Calculated properties

| crystal | symmetry | system | method | remark | result |
|---|---|---|---|---|---|
| Sc11Nb3O24 | P1 | W on Nb's site, site 1a at 0.51 0.32 0.65 | r2SCAN with HSE06 band edges | further charges may be stable | E_ZPL (hole capture, initial charge 0) 3.55 eV; Franck–Condon shift for hole capture at charge 0 0.93 eV; average phonon energy ⟨ħω⟩ for hole trapping at a defect of charge 0 82 meV; lower bound on the Huang–Rhys factor S for hole capture in charge state 0 11.4; PL peak position for radiative hole capture by the 0 charge state 2.62 eV |
| MgAl2SiN4 | I-42m | silicon vacancy defect | r2SCAN with HSE06 band edges | further charges may be stable | ZPL position for electron capture by a center of charge +2 2.51 eV; Franck–Condon shift for electron capture at charge +2 0.89 eV; mean phonon energy ħω for electron capture at q = +2 61 meV; Huang–Rhys factor S (lower bound, electron capture, q = +2) 14.6; classical barrier for electron capture by multiphonon emission at a center of charge +2 0.74 eV; vertical emission energy for radiative electron capture by the +2 state 1.62 eV |
| lanthanum yttrium oxide (La3YO6) | R-3 | nitrogen dopant on an oxygen site, 18f site, fractional coordinates 0.03, 0.21, 0.41 | r2SCAN with HSE06 band edges | - | ZPL position for electron capture by a center of charge 0 3.11 eV; mean phonon energy ħω for electron capture at q = 0 44 meV; Huang–Rhys factor S (lower bound, electron capture, q = 0) 23.4; classical barrier for electron capture by multiphonon emission at a center of charge 0 1.07 eV; vertical emission energy for radiative electron capture by the 0 state 2.09 eV |
| gallium aluminum telluride (GaAlTe3) | Cc | silicon dopant on an aluminum site | r2SCAN+rVV10 with HSE06 band edges | - | E_ZPL (hole capture, initial charge -1) 0.92 eV; Franck–Condon shift for hole capture at charge -1 0.61 eV |
| magnesium zinc selenide (MgZnSe2) | R3m | native selenium interstitial | r2SCAN+rVV10 with HSE06 band edges | - | ZPL position for electron capture by a center of charge +1 2.24 eV; Franck–Condon shift for electron capture at charge +1 0.34 eV; mean phonon energy ħω for electron capture at q = +1 22 meV; Huang–Rhys factor S (lower bound, electron capture, q = +1) 15.3; classical barrier for electron capture by multiphonon emission at a center of charge +1 2.62 eV; vertical emission energy for radiative electron capture by the +1 state 1.90 eV |
| SbO2F | Cc | molybdenum dopant on an antimony site | r2SCAN with HSE06 band edges | further charges may be stable | E_ZPL (hole capture, initial charge 0) 2.73 eV; Franck–Condon shift for hole capture at charge 0 0.98 eV; average phonon energy ⟨ħω⟩ for hole trapping at a defect of charge 0 86 meV; lower bound on the Huang–Rhys factor S for hole capture in charge state 0 11.4; classical nonradiative hole-trapping barrier (defect charge 0 before capture) 0.78 eV; PL peak position for radiative hole capture by the 0 charge state 1.75 eV |
| monoclinic As2Se3 | P21/c | F on Se's site, site 4e at 0.13 0.62 0.6 | DFT-HSE06 | - | E_ZPL (hole capture, initial charge 0) 1.06 eV; Franck–Condon shift for hole capture at charge 0 0.57 eV; average phonon energy ⟨ħω⟩ for hole trapping at a defect of charge 0 17 meV; lower bound on the Huang–Rhys factor S for hole capture in charge state 0 34.1; classical nonradiative hole-trapping barrier (defect charge 0 before capture) 0.11 eV; PL peak position for radiative hole capture by the 0 charge state 0.49 eV |
| HfO2 | Pca21 | B on Hf's site | r2SCAN with HSE06 band edges | - | ZPL position for electron capture by a center of charge 0 4.90 eV; Franck–Condon shift for electron capture at charge 0 1.21 eV; mean phonon energy ħω for electron capture at q = 0 57 meV; Huang–Rhys factor S (lower bound, electron capture, q = 0) 21.5; classical barrier for electron capture by multiphonon emission at a center of charge 0 2.81 eV; vertical emission energy for radiative electron capture by the 0 state 3.69 eV |
| monoclinic BIT | - | oxygen vacancy defect, at (0.57, 0.46, 0.67), Wyckoff 2a | r2SCAN with HSE06 band edges | further charges may be stable | E_ZPL (hole capture, initial charge 0) 2.75 eV; Franck–Condon shift for hole capture at charge 0 0.94 eV; average phonon energy ⟨ħω⟩ for hole trapping at a defect of charge 0 47 meV; classical nonradiative hole-trapping barrier (defect charge 0 before capture) 0.88 eV; PL peak position for radiative hole capture by the 0 charge state 1.82 eV; 300 K emission peak width (FWHM) for capture of a VBM hole by the 0 charge state 0.58 eV |
| K3P6N11 | P4132 | potassium vacancy defect, at (0.38, 0.38, 0.38), Wyckoff 4a | r2SCAN with HSE06 band edges | further charges may be stable | ZPL position for electron capture by a center of charge 0 4.57 eV; Franck–Condon shift for electron capture at charge 0 0.88 eV; mean phonon energy ħω for electron capture at q = 0 100 meV; Huang–Rhys factor S (lower bound, electron capture, q = 0) 8.8; classical barrier for electron capture by multiphonon emission at a center of charge 0 3.89 eV; vertical emission energy for radiative electron capture by the 0 state 3.69 eV |
| K3Al2As3 | P21/m | Mn on Al's site | r2SCAN+rVV10 with HSE06 band edges | - | ZPL position for electron capture by a center of charge 0 1.45 eV; Franck–Condon shift for electron capture at charge 0 0.33 eV; mean phonon energy ħω for electron capture at q = 0 24 meV; vertical emission energy for radiative electron capture by the 0 state 1.12 eV |
| Pb2ZrTiO6 (lead zirconate titanate 50/50) | R3m | copper in an interstitial position | DFT-HSE06 | - | ZPL position for electron capture by a center of charge +2 1.97 eV; Franck–Condon shift for electron capture at charge +2 1.22 eV; vertical emission energy for radiative electron capture by the +2 state 0.75 eV; luminescence band width at 300 K for capture of an electron by the defect with charge +2 0.70 eV |